Calculated properties

## CaZnOS [P6$_{3}$mc, No. 186]
r2SCAN meta-GGA results
unit cell volume (8 atoms): 138.0 Å³

## Pd$_{2}$InAl [P4/mmm, No. 123]
r2SCAN meta-GGA results
unit cell volume: 63.34 Å³
number of formula units Z: 1

## AgBF$_{4}$ [Cmcm, No. 63]
DFT (PBEsol) results
unit cell volume: 324.0 Å³
number of atoms in the cell: 24
volume per atom: 13.50 Å³

## Li$_{3}$AuO [Pm$\bar{3}$m, No. 221]
r2SCAN+rVV10 results
unit cell volume (Z = 1): 59.55 Å³

## Sn3N4 [I-43d]
DFT (PBE) results
unit cell volume: 427.8 Å³
number of formula units Z: 4
volume per atom: 15.28 Å³

## Hg$_{2}$SeTe [R3m, No. 160]
r2SCAN meta-GGA results
unit cell volume (hexagonal axes): 391.4 Å³
number of formula units Z: 3

## SrBiO$_{2}$Cl [P2$_{1}$/m, No. 11]
r2SCAN meta-GGA results
unit cell volume: 219.7 Å³
number of formula units Z: 2

## LaAlTe$_{2}$ [Pm, No. 6]
PET-OMat-S (machine-learned potential) results
unit cell volume (Z = 1): 118.2 Å³

## SnGe$_{3}$ [P$\bar{6}$m2, No. 187]
DFT (PBE) results
unit cell volume: 215.1 Å³
number of formula units Z: 2

## Li2IrReO6 [R3]
PET-OMat-S (machine-learned potential) results
unit cell volume (hexagonal axes): 304.6 Å³
number of formula units Z: 3

## CuAgCd [Cmcm, No. 63]
DFT (PBE) results
unit cell volume (Z = 8): 417.7 Å³

## MoZr$_{3}$N$_{4}$ [P$\bar{6}$m2, No. 187]
DFT (PBEsol) results
unit cell volume (8 atoms): 89.83 Å³

## LaHTe$_{2}$ [P2$_{1}$/m, No. 11]
DFT (PBEsol) results
unit cell volume: 230.6 Å³
number of atoms in the cell: 8

## SrLu$_{2}$S$_{2}$H$_{4}$ [I4/mmm, No. 139]
r2SCAN+D3(BJ) results
unit cell volume (18 atoms): 257.7 Å³

## ScAlO$_{3}$ [R3c, No. 161]
r2SCAN meta-GGA results
unit cell volume (hexagonal axes): 292.7 Å³
number of atoms in the cell: 30
volume per atom: 9.757 Å³

## rock-salt MgO
DFT-LDA results
unit cell volume (8 atoms): 72.09 Å³

## Nb$_{2}$VN$_{3}$ [P$\bar{6}$m2, No. 187]
r2SCAN meta-GGA results
unit cell volume: 122.9 Å³
number of formula units Z: 2

## B$_{5}$P$_{2}$AsBiSb [P1, No. 1]
PET-MAD-S 1.6 (machine-learned potential) results
unit cell volume (Z = 1): 146.8 Å³

## HoSF [P4/nmm, No. 129]
r2SCAN meta-GGA results
unit cell volume (Z = 2): 95.34 Å³

## MgZn4Te5 [I-4]
r2SCAN+rVV10 results
unit cell volume: 582.6 Å³
number of atoms in the cell: 20

## HgCdS$_{2}$ [P3m1, No. 156]
r2SCAN+rVV10 results
unit cell volume: 101.3 Å³
number of formula units Z: 1

## Bi$_{2}$Sb$_{4}$Se$_{2}$Te$_{7}$ [C2/m, No. 12]
PBE+D3(BJ) results
unit cell volume (Z = 2): 930.3 Å³

## KInCl$_{4}$ [I4$_{1}$/a, No. 88]
r2SCAN meta-GGA results
unit cell volume (24 atoms): 724.1 Å³
volume per atom: 30.17 Å³

## CaIrO3 [R-3]
DFT (PBEsol) results
remark: doubtful
unit cell volume (hexagonal axes): 373.3 Å³
number of atoms in the cell: 30
volume per atom: 12.44 Å³